Computed values

* sodium lithium niobium oxide Na₂LiNbO₄ (space group Pc, no. 7): r²SCAN cell volume 223.5 Å³, number of formula units Z 2, volume per atom 13.97 Å³
* Zr2AgZn (space group P4/mmm): HSE06 cell volume (4 atoms) 77.10 Å³
* SrLa2Y (space group R3m): r²SCAN volume of the conventional unit cell (hexagonal axes, 12 atoms) 489.7 Å³
* Au2Al2Se3Te (space group C2): LDA unit cell volume (16 atoms) 387.6 Å³, volume per atom 24.23 Å³
* As₄Si₂Sr₃ (space group C2/c, no. 15): r2SCAN+rVV10 unit cell volume (Z = 4) 961.9 Å³
* tin silicide SnSi₄ (space group R3̄m, no. 166): PET-OMAD-S (machine-learned potential) volume of the conventional unit cell (hexagonal axes) 677.6 Å³, number of formula units Z 6, volume per atom 22.59 Å³
* CsAuS (space group Cmcm): PBEsol cell volume 390.6 Å³, number of atoms in the cell 12, volume per atom 32.55 Å³
* SrYAgSe3 (space group Cmcm): r²SCAN unit cell volume 618.8 Å³, number of atoms in the cell 24
* CaBe2Ge2-type Co₂P₂U: HISS (remark: doubtful) cell volume V (Z = 2) 137.8 Å³
* GaAlP2 (space group P-4m2): MS2 unit cell volume 81.16 Å³, number of formula units Z 1
* TiSn2O6 (space group P-31m): vdW-DF3-opt1 unit cell volume 102.2 Å³, number of atoms in the cell 9, volume per atom 11.35 Å³
* sodium lanthanum iodide NaLa₃I₄ (space group P3̄m1, no. 164): PBEsol volume of the conventional unit cell (Z = 1) 250.4 Å³
* zinc tin oxide ZnSnO₃ (space group C2/m, no. 12): SevenNet-l3i5 (machine-learned potential) unit cell volume (Z = 4) 285.7 Å³
* cubic perovskite CdCl₃Cs: PET-OMAD-S (machine-learned potential) volume of the unit cell (5 atoms) 141.1 Å³
* V₂MoRh₃ intermetallic (space group P4/mmm, no. 123): r²SCAN unit cell volume (6 atoms) 82.56 Å³
* ruthenium nickel germanide RuNiGe₄ (space group R3̄m, no. 166): SevenNet-l3i5 (machine-learned potential) unit cell volume (hexagonal axes) 291.6 Å³, number of formula units Z 3
* LiYScIr intermetallic (space group P4/nmm, no. 129): r²SCAN cell volume V (8 atoms) 152.8 Å³, volume per atom 19.10 Å³
* PbS₂Se₂Sn₇Te₄ (space group P1, no. 1): r²SCAN volume of the unit cell 477.8 Å³, number of atoms in the cell 16
* Ba2Mg3Bi3 (space group P63/mcm): PBEsol unit cell volume (Z = 2) 554.2 Å³
* scandium aluminum nitride ScAlN₂ (space group P3m1, no. 156): PBEsol unit cell volume 97.88 Å³, number of atoms in the cell 8
* shcherbinaite (O₅V₂): r2SCAN+rVV10 unit cell volume 172.5 Å³, number of atoms in the cell 14
* Pd₂Zn₃Al₂ intermetallic (space group C2/m, no. 12): r²SCAN volume of the conventional unit cell 198.3 Å³, number of formula units Z 2, volume per atom 14.17 Å³
* W3MoSi8 (space group C2/m): PBE conventional cell volume 327.3 Å³, number of formula units Z 2, volume per atom 13.64 Å³
* MgBe intermetallic (space group Pmma, no. 51): PBE volume of the conventional unit cell 59.33 Å³, number of atoms in the cell 4